DFT results

* TlSe-type InGaTe2 (space group I4/mcm): r²SCAN+rVV10 N_5s(E_F) of In in states/(eV·In atom) 0.033, N_5p(E_F) of In in states/(eV·In atom) 0.065, N_4s(E_F) of Ga in states/(eV·Ga atom) 0.009, N_4p(E_F) of Ga in states/(eV·Ga atom) 0.004, N_5s(E_F) of Te in states/(eV·Te atom) 0.006, N_5p(E_F) of Te in states/(eV·Te atom) 0.034
* AlCdAgTe3(51-2) slab (space group Cm, #8): DFT-r2SCAN surface energy γ 0.3 J/m2
* AuRhSb6 (space group C2/m, #12): r²SCAN+rVV10 N_4d(E_F) of Rh in states/(eV·Rh atom) 0.57, N_5d(E_F) of Au in states/(eV·Au atom) 0.27, N_5s(E_F) of Sb in states/(eV·Sb atom) 0.096, N_5p(E_F) of Sb in states/(eV·Sb atom) 0.39
* Ti2HfN4 (space group Cmcm, #63), hole-type charge carriers: r²SCAN with spin–orbit coupling (remark: The undoped crystal's own electrons and holes change the coefficient by 10 μV/K or more up to 10²¹ per cm³ at 300 K, up to 10²¹ at 600 K and up to 10²¹ at 900 K, and the second set's often at heavier doping and lower temperature too. Those values hang on the overlap, and on giving electrons and holes the same relaxation time. r2SCAN can close a real gap. HSE06 gives these bands no gap) thermoelectric power at 900 K and a carrier density of 1e+18 cm⁻³ 3 μV/K, thermoelectric power at 900 K and a carrier density of 1e+19 cm⁻³ 3 μV/K, thermoelectric power at 900 K and a carrier density of 1e+20 cm⁻³ 8 μV/K, thermoelectric power at 900 K and a carrier density of 1e+21 cm⁻³ 47 μV/K
* SiGeN2O (space group P1, #1), (001) in-plane biaxial strain of +0.75%: DFT (LDA) theoretical band gap 3.5 eV
* SnCdPb6S8 (space group P2/m, #10): LAK theoretical maximum bandgap in the neighbourhood of the Fermi energy 0.663 eV, theoretical gap between the highest occupied and lowest unoccupied levels 0.663 eV
* amorphous Hf0.78Sc0.22O1.89: r²SCAN+rVV10 (remark: a learned potential made the glass) mass density (ρ) 8.35 g/cc
* MnZn2CaF8 (space group I-4, #82): r²SCAN+U and HSE06 electronic part of the relative permittivity (ε_el) 2.28, ionic contribution to the dielectric constant 16.4, RI 1.51, optical anisotropy Δn 0.010, electronic zero-frequency reflectivity R(0) 0.041, electronic polarizability 10.3 Å³ per formula unit